Within r²SCAN, Sr6PtAg2N (P21/c) is found to have an E_hull of 76 meV/atom, a cohesive energy of 3.16 eV atom⁻¹, a DOS at EF of 0.65 per eV per atom, an unrenormalized Sommerfeld coefficient γ0 of 15.2 mJ/(mol K²), a calculated density of 4.98 g/cm3 and a DFT+SOC formation energy of -0.443 eV atom⁻¹.
AlIn2N3 (#36) was studied in r2SCAN, harmonic, where its r2SCAN ratio of the top to the bottom of the first phonon gap (1 if gapless) equals 1.3, its E_ZPE (r2SCAN) equals 73.9 meV/atom and its r2SCAN vibrational entropy at 298 K equals 108.6 J/(mol K).